DFT results

r2SCAN run on V₇Rh (#229) finished: density = 7.24 g/cm3, cohesive energy per atom = 4.96 eV atom⁻¹, electronic DOS g(EF) = 1.23 per eV per atom
optB86b-vdW run on SbSiTe3 (R-3) finished: density = 5.51 g/cm3, energy above the lowest-energy combination of other phases = -38 meV per atom